Task: estimate the r²SCAN+rVV10 result for monoclinic rubidium cerium titanium selenide (RbCeTiSe₄) (space group P2₁/m).
Answer: volume per atom 31 A^3/atom

Task: estimate the MS2 result for tetragonal SrWPO₂ (space group P4/mmm) (at p = 4 GPa).
Answer: volume per atom 15 A^3/atom